DFT results

Sn4P3 (R-3m, no. 166); r2SCAN; SC gap 0.082 meV; London length λ_L 50 nm; superconducting coherence length 1500 nm; Sommerfeld constant γ including the electron-phonon factor (1 + λ) 6.4 mJ/(K² mol of formula units); total DOS at the Fermi level (both spins) 0.27 per eV per atom; ω_p 4.8 eV
delta-VO(PO4); HSE06; calculated electronic band gap 3.42 eV
Sr2Sn3O8 (C2/m); r2SCAN; average electron effective mass 0.37 m0
amorphous Fe39B25Co21Y15; r2SCAN (remark: a learned potential made the glass; this method failed its lab check); lattice thermal conductivity κ_L at 300 K 0.69 W/m-K
CrNb3S6 (P6_322, no. 182), (0001) surface plane, terminated by a half-occupied layer of Cr, with 3 S beneath; r2SCAN; surface formation energy 0.76 J m⁻²
CaSF (C2/m, no. 12); LDA; atomic volume 16.6 Å3/atom
Sr2Cu2TeSF2 (P4mm, no. 99); r2SCAN; m_e* (∥ ab) 0.37 m0; electron effective mass along c 0.51 m0
YRhSb (P-62m, no. 189); r2SCAN; Fermi-level DOS projected onto Y 4d orbitals (per eV per Y atom) 0.40; Fermi-level DOS projected onto Rh 4d orbitals (per eV per Rh atom) 0.59; Fermi-level DOS projected onto Sb 5s orbitals (per eV per Sb atom) 0.080; Fermi-level DOS projected onto Sb 5p orbitals (per eV per Sb atom) 0.31
CsSbF4 (Pbam, no. 55), Sb_Cs defect; HSE06 (remark: From another starting structure this defect rearranged the whole cell, so a lower form exists, its energies are upper limits, and its levels may be wrong); (1-/2-) defect level above the top of the valence band 3.94 eV; (1-/2-) defect level below the bottom of the conduction band 1.90 eV; (2-/4-) defect level above the top of the valence band 3.95 eV; (2-/4-) defect level below the bottom of the conduction band 1.89 eV
CoAl2SO8 (Cmmm); HSEsol; calculated electronic band gap 1.64 eV
Li3VTe4 (P-43m, no. 215); PET-OMAD-S (machine-learned potential); lowest ω_opt(Γ) (< 0 if imaginary) 10.46 cm⁻¹
tvalchrelidzeite (Hg3SbAsS3); r2SCAN+rVV10; hull distance 0.0 meV/atom; E_coh 2.37 eV atom⁻¹; density 7.38 g/cc; ΔE_f with SOC -0.209 eV atom⁻¹ [expt.: Hg3SbAsS3 (tvalchrelidzeite, P21): density 7.505 g/cm³ (X-ray density)]
BaMgSbF (P4/nmm, no. 129); r2SCAN+rVV10 shifted to the HSE06 gap; calculated onset–gap separation (E_onset − E_gap) 0.99 eV; optical absorption edge at 10 μm⁻¹ (direct transitions only) 3.17 eV; α at 589 nm (direct transitions only) 0.020 per μm; ideal solar cell efficiency η (thickness L = 0.5 μm, direct absorption) 7.0 %
La3Au3Bi4 (I-43d, no. 220), conduction-band electrons; HSE06 + spin-orbit coupling; absolute Seebeck coefficient S(T = 600 K) at doping level N = 1e+18 cm⁻³ -406 μV/K; absolute Seebeck coefficient S(T = 600 K) at doping level N = 1e+19 cm⁻³ -375 μV/K; absolute Seebeck coefficient S(T = 600 K) at doping level N = 1e+20 cm⁻³ -197 μV/K; absolute Seebeck coefficient S(T = 600 K) at doping level N = 1e+21 cm⁻³ -62 μV/K
AsS (Pbcn, no. 60), Cl_S defect, 8d (0.13, 0.12, 0.45), at the defect's most favourable chemical potentials; r2SCAN+rVV10 with HSE06 band edges (remark: further charges may be stable); formation energy with the Fermi level at midgap 0.67 eV
FePd3Zn2 (P4/mmm); r2SCAN; density 10.1 g/cc
stannite Cu2CdSnTe4, ε_[001] = -0.8%, uniaxial; revPBE0; calculated electronic band gap 1.37 eV
Sc3Hf2ZrIr6 (Cmmm, no. 65); r2SCAN; density 14.04 g/cc; ⟨d_NN⟩ 2.808 Å; a-axis lattice constant 4.424 Å; lattice constant b 13.26 Å; c 6.999 Å; average distance between Hf and its 14 nearest neighbours 2.996 Å
YSb2 (Pnma); r2SCAN+rVV10; plasma frequency 3.23 eV; rms band velocity at the Fermi level 4.45 ×10⁵ m/s; resistivity–mean free path product (ρλ) 22.6 ×10⁻¹⁶ Ω m²; min. plasma freq. 2.01 eV; largest intraband plasma frequency 4.10 eV; resistivity–mean free path product along the best axis 15.5 ×10⁻¹⁶ Ω m²
Y2Pt9In (P4/mmm, no. 123); r2SCAN; imaginary part of the interband dielectric function at 3 eV 15; imaginary part of the interband dielectric function at 5 eV 9.0
LaSF (P4/nmm, no. 129), biaxial ε_∥ = +0.5%, (001) plane; PBEsol; hole conductivity effective mass (directional harmonic mean) 1.070 m0; ΔE vs. the undeformed cell 0.437 meV/atom; mean biaxial stress (tension positive) 0.758 GPa
PaSb2 (P4/nmm); r2SCAN+rVV10; absolute value of the spin moment μ_S at the Pa site (SOC included) 0.00 Bohr magnetons
Ba3V2Se3S4 (P6_3, no. 173); r2SCAN+rVV10 and PBEsol+U (remark: signs depend on the cell's orientation); piezoelectric polarisation per unit strain, e14 -0.01 C m⁻²; piezoelectric polarisation per unit strain, e15 -0.12 C m⁻²; piezoelectric polarisation per unit strain, e31 -0.32 C m⁻²; piezoelectric polarisation per unit strain, e33 0.33 C m⁻²
MnRu2 (C2/m, no. 12); r2SCAN; electric field gradient (EFG) V_zz at manganese nuclei 1.55 ×10²¹ V/m²; η of the EFG at Mn 0.89; absolute value of eQV_zz/h at the manganese nucleus 12.4 MHz; maximum manganese nuclear quadrupole resonance (NQR) frequency 3.33 MHz
HgMn3Cl8 (R-3m); r2SCAN+U+rVV10; n(Hg 5d) per atom summed over filled states 10; Hg 5d-band center vs. VBM (occupied states) -5.63 eV; n(Mn 3d) per atom summed over filled states 5.2; Mn 3d-band center vs. VBM (occupied states) -2.76 eV; n(Cl 3p) per atom summed over filled states 5.6; Cl 3p-band center vs. VBM (occupied states) -2.41 eV
Ni5Si (Cmmm, no. 65), (131) surface plane, Ni5Si-terminated, with Ni5Si beneath; r2SCAN; E_vac − E_F 5.00 eV
amorphous Fe72W8B20 (at.%); r2SCAN (remark: a learned potential made the glass; this method failed its lab check); lattice thermal conductivity κ_L at 300 K 0.74 W/m-K
TiTaNi (Fmmm, no. 69); r2SCAN; plasma frequency 3.45 eV; rms band velocity at the Fermi level 2.62 ×10⁵ m/s; resistivity–mean free path product (ρλ) 11.8 ×10⁻¹⁶ Ω m²; min. plasma freq. 3.31 eV; largest intraband plasma frequency 3.72 eV; resistivity–mean free path product along the best axis 10.6 ×10⁻¹⁶ Ω m²
LaNi4Si (Cmmm, no. 65), (201) surface plane, nonmagnetic calculation; r2SCAN; E_vac − E_F 3.73 eV
XeF4(100)/MoSe2(0001); r2SCAN+rVV10; ideal work of separation 0.204 J m⁻²; shortest interatomic distance across the interface 3.01 Å; interface dipole 0.270 eV
BaRh2Ge2 (I4/mmm); HSE06; calculated electronic band gap 0.00 eV
Hf2ZrSn (Cmcm, no. 63); r2SCAN; imaginary part of the interband dielectric function at 0.5 eV 55; imaginary part of the interband dielectric function at 0.75 eV 45; imaginary part of the interband dielectric function at 1 eV 33; imaginary part of the interband dielectric function at 1.25 eV 26; imaginary part of the interband dielectric function at 1.5 eV 24; imaginary part of the interband dielectric function at 2 eV 20